Calculated properties

| Crystal | Space group | Theory | Result |
|---|---|---|---|
| C32H28N2O6S2 | P-1 | r2SCAN+rVV10 | nitrogen electric field gradient (V<sub>zz</sub>) -8.28 ×10²¹ V/m²; quadrupole asymmetry parameter for nitrogen 0.07; magnitude of C<sub>Q</sub>(N) 4.09 MHz; highest ν<sub>NQR</sub>(N) 3.14 MHz; sulfur electric field gradient (V<sub>zz</sub>) 17.5 ×10²¹ V/m²; quadrupole asymmetry parameter for sulfur 0.61 |
| La2Cu4GaGe3 | P-4m2 | r²SCAN | lanthanum electric field gradient (V<sub>zz</sub>) 5.63 ×10²¹ V/m²; quadrupole asymmetry parameter for lanthanum 0.58; magnitude of C<sub>Q</sub>(La) 28.1 MHz; highest ν<sub>NQR</sub>(La) 5.80 MHz; gallium electric field gradient (V<sub>zz</sub>) -8.80 ×10²¹ V/m²; quadrupole asymmetry parameter for gallium 0.00 |
| Zr<sub>4</sub>ON<sub>3</sub>F<sub>5</sub> | P2<sub>1</sub>/c | r²SCAN | oxygen electric field gradient (V<sub>zz</sub>) -1.64 ×10²¹ V/m²; quadrupole asymmetry parameter for oxygen 0.38; magnitude of C<sub>Q</sub>(O) 1.01 MHz; highest ν<sub>NQR</sub>(O) 0.296 MHz |
| BaInAlF<sub>6</sub> | P3m1 | r²SCAN | barium electric field gradient (V<sub>zz</sub>) 1.74 ×10²¹ V/m²; quadrupole asymmetry parameter for barium 0.00; magnitude of C<sub>Q</sub>(Ba) 9.94 MHz; highest ν<sub>NQR</sub>(Ba) 4.97 MHz; indium electric field gradient (V<sub>zz</sub>) -0.94 ×10²¹ V/m²; quadrupole asymmetry parameter for indium 0.00 |